ZnSiSb$_{2}$ in Pna2$_{1}$ by r²SCAN => calculated E$_{g}$ (direct) 0.697 eV
SrCo$_{3}$Ge$_{2}$ in P6$_{3}$/mmc by r²SCAN => maximum integrated spin magnetization within an atomic sphere 2.09 μ_B, average spin splitting in the highest 1 eV of occupied states 0.017 eV, splitting between spin-up and spin-down bands averaged over the bottom 1 eV of empty states 0.019 eV, maximum current spin polarization 0.0 %, energy of the lowest competing magnetic order relative to the lowest altermagnetic order 3.9 meV per magnetic atom
La$_{5}$Sn$_{4}$ in Pnma by r²SCAN => bulk modulus B 48.2 GPa
CaIn$_{2}$P$_{2}$ in R$\bar{3}$m, at 600 K by r2SCAN+rVV10 => frequency below which phonons contribute 50% of κ$_{L}$ 46 cm-1, frequency below which phonons contribute 90% of κ$_{L}$ 115 cm-1